At the r²SCAN level, ScNi2Zn (I4/mmm) shows an average net Bader charge per Sc atom of 1.52 e, an average net Bader charge per Ni atom of -0.72 e and an average net Bader charge per Zn atom of -0.08 e. According to r²SCAN+U, Sr2CrAmO6 (P21/c) has an average net Bader charge per Sr atom of 1.62 e, an average net Bader charge per Cr atom of 1.92 e, an average net Bader charge per Am atom of 2.35 e and an average net Bader charge per O atom of -1.25 e. At the r²SCAN level, Rh3Ir2Cu (P4/mmm) shows an average net Bader charge per Rh atom of 0.00 e, an average net Bader charge per Ir atom of -0.08 e and an average net Bader charge per Cu atom of 0.16 e. According to r²SCAN+U, FeTe2O5 (Pna21) has an average net Bader charge per Fe atom of 1.54 e, an average net Bader charge per Te atom of 2.38 e and an average net Bader charge per O atom of -1.26 e. According to r²SCAN+rVV10, Y5Rh2Te2 (Cmce) has an average net Bader charge per Y atom of 1.57 e, an average net Bader charge per Rh atom of -2.43 e and an average net Bader charge per Te atom of -1.50 e. According to r²SCAN+rVV10, Sn2SbCl7 (C2/c) has an average net Bader charge per Sn atom of 1.30 e, an average net Bader charge per Sb atom of 1.70 e and an average net Bader charge per Cl atom of -0.61 e. At the r²SCAN+rVV10 level, C8H6Br2Cu2N4 (P21/c) shows an average net Bader charge per Cu atom of 0.72 e, an average net Bader charge per C atom of 0.28 e, an average net Bader charge per N atom of -0.76 e, an average net Bader charge per H atom of 0.11 e and an average net Bader charge per Br atom of -0.63 e. At the r²SCAN level, La2RuZn2 (C2/m) shows an average net Bader charge per La atom of 1.19 e, an average net Bader charge per Ru atom of -1.24 e and an average net Bader charge per Zn atom of -0.57 e. According to r²SCAN, UPdAs2 (P4/nmm) has an average net Bader charge per U atom of 1.65 e, an average net Bader charge per Pd atom of -0.29 e and an average net Bader charge per As atom of -0.68 e. At the r²SCAN level, MgIrNbO6 (P42nm) shows an average net Bader charge per Mg atom of 1.77 e, an average net Bader charge per Ir atom of 2.13 e, an average net Bader charge per Nb atom of 2.89 e and an average net Bader charge per O atom of -1.13 e. According to r²SCAN+rVV10, Ga2S3 (I41md) has an average net Bader charge per Ga atom of 1.30 e and an average net Bader charge per S atom of -0.87 e. At the r²SCAN+rVV10 level, Ra2MgBi2 (Ibam) shows an average net Bader charge per Ra atom of 1.30 e, an average net Bader charge per Mg atom of 1.46 e and an average net Bader charge per Bi atom of -2.03 e. According to r²SCAN, Zr3PtGa3 (C2/m) has an average net Bader charge per Zr atom of 1.48 e, an average net Bader charge per Pt atom of -1.77 e and an average net Bader charge per Ga atom of -0.89 e. According to r²SCAN, Mg7Al (I4/mmm) has an average net Bader charge per Mg atom of 0.56 e and an average net Bader charge per Al atom of -3.94 e. At the r²SCAN level, YRuIn3 (Pm-3m) shows an average net Bader charge per Y atom of 1.55 e, an average net Bader charge per Ru atom of -1.03 e and an average net Bader charge per In atom of -0.17 e. According to r²SCAN, Li6ZnO4 (P42/nmc) has an average net Bader charge per Li atom of 0.87 e, an average net Bader charge per Zn atom of 1.17 e and an average net Bader charge per O atom of -1.61 e.